Q: What does hybrid DFT (HSE06) give for BaCa2Br6 (space group P-31m)?
A: The computed E_g is 5.90 eV.

Task: estimate the hybrid DFT (HSE06) result for Pa2BiS6 (space group No. 2).
Answer: computed E_g 0.61 eV

Task: estimate the DFT (r2SCAN) result for Sn2Ag2CaBa (space group No. 44) ((100)-plane biaxial strain: -0.75%).
Answer: lowest zone-center optical phonon frequency (negative if imaginary) 49.53 cm-1

Q: What does DFT (r2SCAN) give for CoMgLa2 (space group No. 12)?
A: The unscreened Drude plasma frequency ħω_p is 2.47 eV, the unscreened plasma energy (minimum over polarisation directions) is 2.16 eV, the lowest plasmon energy ħω_pl is 11.27 eV, the −ε_1/ε_2 at 633 nm is 0.18, the solar absorptance α_s (opaque) is 40 % and the VLT (10 nm film) is 27 %.

Q: What does MS-B86bl give for V7Nb6 (space group No. 166)?
A: The computed E_g is 0.00 eV.

Q: What does r2SCAN+rVV10 give for a Ni3P(110)/NaBr(100) stack (remark: this method failed a lab check: work of separation)?
A: The ideal work of separation is 0.462 J m⁻².

Q: What does DFT (r2SCAN) give for Au2Ni (space group No. 139)?
A: The density of states at the Fermi level is 0.51 per eV per atom.

Task: estimate the r2SCAN+rVV10 result for the (0001) face of GaGeTe (gallium germanium telluride) (space group No. 164).
Answer: surface χ (semilocal DFT) 3.84 eV and surface ionization potential (semilocal DFT) 4.68 eV